Calculated properties

FeNiRh [No. 107]
functional: r²SCAN
E_above_hull: 98 meV/atom
E_coh: 4.99 eV atom⁻¹
electronic density of states at the Fermi level N(EF): 1.00 per eV per atom
bare electronic specific heat coefficient γ: 7.11 mJ/(mol K²)
ρ_calc: 9.65 g/cc

AsCu2O4 [No. 141]
functional: r2SCAN+U
E_above_hull: 59 meV/atom
electronic density of states at the Fermi level N(EF): 0.40 per eV per atom
bare electronic specific heat coefficient γ: 6.58 mJ/(mol K²)
ρ_calc: 5.68 g/cc

Ba2Ga5SnSr3 [No. 187]
functional: r²SCAN
E_above_hull: 36 meV/atom
E_coh: 3.04 eV atom⁻¹
electronic density of states at the Fermi level N(EF): 0.20 per eV per atom
bare electronic specific heat coefficient γ: 5.2 mJ/(mol K²)
ρ_calc: 5.25 g/cc
spin-orbit-corrected formation energy per atom: -0.597 eV atom⁻¹

Sc2Rh5B2Sb [P4/mbm]
functional: r²SCAN
E_above_hull: 0.0 meV/atom
E_coh: 5.89 eV atom⁻¹
electronic density of states at the Fermi level N(EF): 0.27 per eV per atom
bare electronic specific heat coefficient γ: 6.5 mJ/(mol K²)
ρ_calc: 8.96 g/cc
spin-orbit-corrected formation energy per atom: -0.863 eV atom⁻¹

InPd8Y3 [No. 160]
functional: r²SCAN
E_above_hull: 122 meV/atom
E_coh: 4.72 eV atom⁻¹
electronic density of states at the Fermi level N(EF): 0.60 per eV per atom
bare electronic specific heat coefficient γ: 17.2 mJ/(mol K²)
ρ_calc: 9.27 g/cc

Ruddlesden–Popper SRO327 (Sr3Ru2O7) [No. 139]
functional: r²SCAN
E_above_hull: 6 meV/atom
E_coh: 5.38 eV atom⁻¹
electronic density of states at the Fermi level N(EF): 0.18 per eV per atom
bare electronic specific heat coefficient γ: 4.9 mJ/(mol K²)
ρ_calc: 6.08 g/cc
experiment: Sr3Ru2O7 (Ccce): Sommerfeld coefficient = 220 mJ/(mol K²) (specific heat)

AgIn4Ga5 [C2]
functional: r²SCAN
E_above_hull: 73 meV/atom
E_coh: 2.61 eV atom⁻¹
electronic density of states at the Fermi level N(EF): 0.38 per eV per atom
bare electronic specific heat coefficient γ: 8.9 mJ/(mol K²)
ρ_calc: 7.07 g/cc

Ba2Ag4SnSb3 [P-4m2]
functional: r2SCAN+rVV10
E_above_hull: 3 meV/atom
E_coh: 3.46 eV atom⁻¹
electronic density of states at the Fermi level N(EF): 0.31 per eV per atom
bare electronic specific heat coefficient γ: 7.3 mJ/(mol K²)
ρ_calc: 7.42 g/cc
spin-orbit-corrected formation energy per atom: -0.567 eV atom⁻¹

Cr4Te8V [No. 164]
functional: r2SCAN+rVV10
E_above_hull: 36 meV/atom
E_coh: 3.51 eV atom⁻¹
electronic density of states at the Fermi level N(EF): 0.30 per eV per atom
bare electronic specific heat coefficient γ: 9.2 mJ/(mol K²)
ρ_calc: 6.47 g/cc
spin-orbit-corrected formation energy per atom: -0.438 eV atom⁻¹

Nb15W [No. 65]
functional: r²SCAN
E_above_hull: 5 meV/atom
E_coh: 6.53 eV atom⁻¹
electronic density of states at the Fermi level N(EF): 1.29 per eV per atom
bare electronic specific heat coefficient γ: 48.5 mJ/(mol K²)
ρ_calc: 9.17 g/cc
spin-orbit-corrected formation energy per atom: 0.000 eV atom⁻¹

Hf3Mn4P4 [No. 71]
functional: r²SCAN
E_above_hull: 76 meV/atom
E_coh: 5.05 eV atom⁻¹
electronic density of states at the Fermi level N(EF): 0.55 per eV per atom
bare electronic specific heat coefficient γ: 14.3 mJ/(mol K²)
ρ_calc: 9.34 g/cc
spin-orbit-corrected formation energy per atom: -0.911 eV atom⁻¹

Ga3Ir2La [No. 63]
functional: r²SCAN
E_above_hull: 30 meV/atom
E_coh: 5.20 eV atom⁻¹
electronic density of states at the Fermi level N(EF): 0.43 per eV per atom
bare electronic specific heat coefficient γ: 6.12 mJ/(mol K²)
ρ_calc: 11.09 g/cc
spin-orbit-corrected formation energy per atom: -0.734 eV atom⁻¹